Calculated properties

Formula  Space group  Functional  Result
Rb2K2CdSb2  R-3m  PET-OMat-S (machine-learned potential)  unit-cell volume (hexagonal axes, Z = 3) 1018 Å³
Mg2PtPd  P4/mmm  TM  unit-cell volume (4 atoms) 61.45 Å³